Within r²SCAN+rVV10 shifted to the HSE06 gap, ZnK2Po2 (Ibam, No. 72) is found to have a calculated absorption edge offset above E_g of 0.05 eV, a direct absorption onset at α = 10 μm⁻¹ of 2.77 eV, an α_dir(589 nm) of 1.2 per μm and a η_max of an ideal 0.5 μm thick solar cell (direct transitions only) of 20.2 %. Within r²SCAN with HSE06 band edges, Sn on In's site in InF3 (R-3c) (in the growth that favours it most) (remark: further charges may be stable) is found to have a formation energy (E_F = E_g/2) of -1.67 eV.